## rocksalt ZrN, +3% (111) biaxial strain, out-of-plane dimension fixed
DFT-r2SCAN results
resistivity–mean free path product in the basal plane: 7.047 10⁻¹⁶ Ω m²
product of resistivity and electron mean free path along the c direction: 7.107 10⁻¹⁶ Ω m²
energy difference ΔE with respect to the unstrained lattice: 38.11 meV atom⁻¹
average of the two in-plane principal stresses (tension taken as positive): 15.86 GPa

## MgRhZn (I4mm)
DFT (LDA) results
resistivity–mean free path product in the basal plane: 15.98 10⁻¹⁶ Ω m²
product of resistivity and electron mean free path along the c direction: 11.04 10⁻¹⁶ Ω m²

## B2 RuAl, under uniaxial strain of -4.5% in the [111] direction, other dimensions fixed
r²SCAN-L results
resistivity–mean free path product in the basal plane: 5.529 10⁻¹⁶ Ω m²
product of resistivity and electron mean free path along the c direction: 5.495 10⁻¹⁶ Ω m²
energy difference ΔE with respect to the unstrained lattice: 37.91 meV atom⁻¹
applied uniaxial stress (σ > 0 for tension): -21.43 GPa

## WRuNi2 (I4/mmm)
DFT-r2SCAN results
resistivity–mean free path product in the basal plane: 9.783 10⁻¹⁶ Ω m²
product of resistivity and electron mean free path along the c direction: 8.750 10⁻¹⁶ Ω m²